{"formula": "ZnInON", "sg": "Pca21", "xc": "HSE06", "HSE06 bulk modulus [GPa]": 137, "elastic shear modulus μ at the HSE06 level [GPa]": 52, "Young's modulus calculated with HSE06 [GPa]": 137}